{"formula": "tetragonal PbInN", "sg": "P4/nmm, no. 129", "xc": "r2SCAN+rVV10", "unit cell volume (6 atoms) [Å³]": 120.5}
{"formula": "Ba3SrZr2Hf2O12", "sg": "I4mm", "xc": "PBEsol", "volume of the conventional unit cell [Å³]": 574.4, "number of formula units Z": 2}